DFT results

At the r2SCAN+rVV10 level, I₆Pu₂Y (C2/m) shows a magnetisation of 0.43 T and a spin polarisation at Fermi level of 87 %.

According to r2SCAN+U, Ba₅O₁₄V₅ (C2) has a magnetisation of 0.23 T.

At the r2SCAN meta-GGA level, Co₂NP₂Sr (I4/mmm) shows a magnetisation of 0.081 T and a spin polarisation at Fermi level of 43 %.

At the r2SCAN meta-GGA level, Cu₃F₆KO₈P₃ (C2/c) shows a magnetisation of 0.13 T.